Computed values

When AlHI in Immm, no. 71 is calculated with r²SCAN (remark: doubtful: it relaxed to a cell whose proportions differ from the given one's by over 8%), the unit-cell volume (Z = 4) is 381.6 Å³.
We ran HSE on NbO4Rh in P2/c, no. 13 and found that its unit-cell volume is 130.6 Å³, its number of atoms in the cell is 12 and its volume per atom is 10.88 Å³.
We ran r²SCAN on Rb2LiAlH6 in Fm-3m and found that its unit-cell volume is 525.4 Å³ and its number of formula units Z is 4.
When SSe2Zn3 in P31m, no. 157 is calculated with r2SCAN0, the unit-cell volume is 259.7 Å³ and the number of formula units Z is 2.
We ran AM05 on Ag2O2Pd in Immm, no. 71 and found that its unit-cell volume is 133.7 Å³ and its number of atoms in the cell is 10.
We ran PBEsol+D3 on Hg2STe in P-4m2, no. 115 and found that its unit-cell volume is 115.4 Å³, its number of formula units Z is 1 and its volume per atom is 28.85 Å³.
When C7H7NO2Te4 in P21/c is calculated with rVV10, the unit-cell volume is 1226 Å³, the number of atoms in the cell is 84 and the volume per atom is 14.59 Å³.
We ran r²SCAN on O4PSb in Cmmm, no. 65 and found that its unit-cell volume is 128.6 Å³ and its number of formula units Z is 2.
When K2NaNb2O2(PO4)3 in Cc is calculated with r²SCAN, the unit-cell volume (Z = 4) is 1191 Å³.
We ran r²SCAN on HgSnSr in P63mc, no. 186 and found that its unit-cell volume (Z = 2) is 175.9 Å³.
When Cl6LiNa2Sc in Fm-3m, no. 225 is calculated with LDA, the unit-cell volume (40 atoms) is 890.6 Å³.
We ran r2SCAN+rVV10 on Ga2La2Te in R-3m, no. 166 and found that its unit-cell volume (hexagonal axes) is 417.0 Å³, its number of atoms in the cell is 15 and its volume per atom is 27.80 Å³.
We ran r2SCAN+SOC on Ga4PtSr2Zn3 in P-4m2, no. 115 and found that its unit-cell volume is 200.1 Å³ and its number of atoms in the cell is 10.
When Sm3Y2Pt2Pb in Cmcm is calculated with r²SCAN, the unit-cell volume (32 atoms) is 856.3 Å³.
When BaRh3B2 in P6/mmm is calculated with PET-MAD-S 1.6 (machine-learned potential), the unit-cell volume (6 atoms) is 84.54 Å³.
When FeGeMn in Pmmn, no. 59 is calculated with r²SCAN, the unit-cell volume (Z = 2) is 80.23 Å³.
We ran r²SCAN on BeCsP in P4/nmm, no. 129 and found that its unit-cell volume is 148.8 Å³ and its number of formula units Z is 2.
When Al4GeC2 in P21 is calculated with r²SCAN, the unit-cell volume is 459.8 Å³ and the number of atoms in the cell is 28.
When Ge2Si6Ta2VW in I4mm, no. 107 is calculated with MACE-MPA-0 (machine-learned potential), the unit-cell volume is 344.0 Å³ and the number of atoms in the cell is 24.
We ran GGA-PBE on FPb2Sb in P4/mmm, no. 123 and found that its unit-cell volume (4 atoms) is 113.8 Å³.
We ran r²SCAN on LaAuOSe in P4bm and found that its unit-cell volume is 322.4 Å³ and its number of formula units Z is 4.
When Na in R-3m, no. 166 is calculated with GGA-PBEsol, the unit-cell volume (hexagonal axes, 3 atoms) is 109.1 Å³ and the volume per atom is 36.36 Å³.
When CMoNbSi in P3m1, no. 156 is calculated with LDA, the unit-cell volume (4 atoms) is 50.75 Å³.
We ran HSE on AlGaS2Te in Pmm2, no. 25 and found that its unit-cell volume (20 atoms) is 519.0 Å³ and its volume per atom is 25.95 Å³.
We ran r²SCAN on InLaN4Sc2 in Pmmm, no. 47 and found that its unit-cell volume is 109.1 Å³ and its number of atoms in the cell is 8.
We ran EAM (force field) on TiPt2Al in P4/mmm (remark: doubtful: it relaxed to a cell whose proportions differ from the given one's by over 8%) and found that its unit-cell volume is 62.24 Å³, its number of formula units Z is 1 and its volume per atom is 15.56 Å³.
We ran GGA-PBE on NbRu3Sn2 in P-3m1, no. 164 and found that its unit-cell volume (6 atoms) is 99.42 Å³.
When Mg2Sr5 in C2/c, no. 15 is calculated with r²SCAN, the unit-cell volume (Z = 4) is 1319 Å³ and the volume per atom is 47.10 Å³.
We ran r2SCAN+SOC on Al4IrRh in C2/m, no. 12 and found that its unit-cell volume (12 atoms) is 167.8 Å³.
When MoTaW in Fmm2, no. 42 is calculated with PET-OMat-S (machine-learned potential), the unit-cell volume is 199.7 Å³ and the number of atoms in the cell is 12.
We ran rev-vdW-DF2 on AgAu2TeSe3I in Cm (remark: doubtful: it relaxed to a cell whose proportions differ from the given one's by over 8%) and found that its unit-cell volume is 441.4 Å³ and its number of atoms in the cell is 16.
We ran r2SCAN+rVV10 on HgPbS2 in P-6m2, no. 187 and found that its unit-cell volume is 256.6 Å³, its number of atoms in the cell is 8 and its volume per atom is 32.08 Å³.